formula; symmetry; method; incompressibility [GPa]
ordered Cd0.5Zn0.5O; R3m; PET-OMAD-S (machine-learned potential); 116